DFT results

1. tetragonal SrLaCuN₂ (space group I4mm, tetragonal): PET-MAD, harmonic, on a structure that the potential relaxed and DFT didn't upper-to-lower edge frequency ratio of the lowest phonon band gap (machine-learning potential, 1 if no gap) 1.4, EZP (ML potential) 44.3 meV/atom, S_vib (298 K, MLIP) 143.0 J/(mol K)
2. orthorhombic MoPt₃P₅ (space group Pca2₁, orthorhombic): PET-MAD, harmonic, on a structure that the potential relaxed and DFT didn't upper-to-lower edge frequency ratio of the lowest phonon band gap (machine-learning potential, 1 if no gap) 1.06, EZP (ML potential) 46.4 meV/atom, S_vib (298 K, MLIP) 233.1 J/(mol K)